Simulation summary

| formula | symmetry | system | functional | remark | result |
|---|---|---|---|---|---|
| cubic AlSb(110)/tetragonal HfO2(100) | - | - | r2SCAN+rVV10 | - | work of separation 1.16 J/m²; shortest distance across 1.76 Å; interface dipole 2.51 eV |
| Ag2CeBa2Se5 | C2/m, No. 12 | - | r2SCAN+rVV10 | - | theoretical band gap 0.36 eV |
| Zr3Se3S2Te | P1, No. 1 | - | r2SCAN+rVV10 | - | volume 26.0 Å³/atom |
| TlV3O12Se2 | P63, No. 173 | - | r2SCAN | without LO-TO splitting | highest zone-center phonon frequency 969 cm-1 |
| BaTiTe3 | C2221 | - | r2SCAN+rVV10 | - | reflectance (450 nm) 33 %; reflectance (550 nm) 34 %; reflectance (633 nm) 35 %; reflectance (650 nm) 35 % |
| SnCa2Cs3Cl9 | P-3m1, No. 164 | - | r2SCAN+rVV10 | - | volume 32.0 Å³/atom |
| rhombohedral Bi(01-12)/orthorhombic Co2Si(001) | - | - | r2SCAN+rVV10 | - | work of separation 1.89 J/m²; shortest distance across 2.53 Å; contact potential -0.71 eV |
| GaLiNiSr | R3m, No. 160 | - | PET-OMat-S (machine-learned potential) | - | lowest optical phonon at the zone centre (negative if imaginary) 77.89 cm⁻¹ |
| chalcopyrite CdGeAs2 | I-42d | Cd 3d5/2 core level | HSE06 | - | binding energy from the valence band top 402.26 eV |
| AlScTeO6 | P-31c, No. 163 | antisite tellurium on the aluminum sublattice (TeAl) | r2SCAN with HSE06 band edges | further charges may be stable | zero phonon line (electron capture at charge +2) 2.68 eV; relaxation energy (electron capture at charge +2) 1.09 eV; mean phonon energy (electron capture at charge +2) 74 meV; lower bound on the Huang Rhys factor (electron capture at charge +2) 14.6; classical barrier to nonradiative capture (electron capture at charge +2) 0.59 eV; emission peak if radiative (electron capture at charge +2) 1.60 eV |
| Cs2Mo3O12Te | P63, No. 173 | - | r2SCAN | - | elastic constant (C11) 113 GPa; elastic constant (C12) 44.4 GPa; elastic constant (C13) 28.8 GPa; elastic constant (C33) 47.9 GPa; elastic constant (C44) 16.6 GPa |
| Ce2CaSe2F4 | I4/mmm, No. 139 | - | r2SCAN | - | theoretical band gap 0.58 eV |
| AlAu2 | C2/m, No. 12 | - | HSE06 | - | lowest optical phonon at the zone centre (negative if imaginary) 51.82 cm⁻¹ |
| BaSe2S | P-421m, No. 113 | - | r2SCAN | - | formation energy -1.21 eV/atom |
| GaZr2Si | P21/m, No. 11 | - | r2SCAN | - | mean Bader charge (Zr) 1.35 e; mean Bader charge (Ga) -1.15 e; mean Bader charge (Si) -1.55 e |
| MnV2Ge | Ama2, No. 40 | - | r2SCAN | - | electrons per atom (filled shells, V 3d) 4.0; band centre from the Fermi level (filled shells, V 3d) -1.87 eV; electrons per atom (filled shells, Mn 3d) 5.9; band centre from the Fermi level (filled shells, Mn 3d) -2.43 eV; electrons per atom (filled shells, Ge 4s) 1.4; band centre from the Fermi level (filled shells, Ge 4s) -9.97 eV |
| PtMnSbO6 | Pc, No. 7 | - | r2SCAN+U and HSE06 | - | highest polar longitudinal frequency 783 cm-1 |
| HgLiBr3 | C2/m, No. 12 | (001) in-plane biaxial strain of +1%, no out-of-plane cell relaxation | r2SCAN+D3(BJ) | - | lowest optical phonon at the zone centre (negative if imaginary) 11.37 cm⁻¹ |
| Ti4ScC4O | P42/m, No. 84 | (120) slab | r2SCAN | - | work function 3.47 eV |
| SnCrSrPbO6 | F-43m, No. 216 | - | LDA+U | doubtful: the average over energy may be far from the value at the Fermi level itself, and can even change the other way | density of states within about 0.2 eV of the Fermi level 0.489 states/eV per atom |
| potassium lanthanum hexacyanoferrate(II) (KLaFe(CN)6) | P-31c, No. 163 | - | r2SCAN shifted to the HSE06 gap | - | refractive index at 589 nm (across c) 1.77; refractive index at 589 nm (along c) 1.76 |
| CaB2GeO6 | R-3 | - | PBEsol | - | formation energy -2.50 eV/atom |
| BaCaCuS3 | C2/m | - | r2SCAN | - | quadrupole coupling size (Cu) 34.6 MHz; highest NQR line (Cu) 19.3 MHz |
| AgAsTeO6 | P-31c, No. 163 | antimony dopant on a tellurium site (SbTe), host decomposition products as atomic reservoirs | r2SCAN with HSE06 band edges | further charges may be stable | formation energy with Fermi level in mid gap 0.74 eV |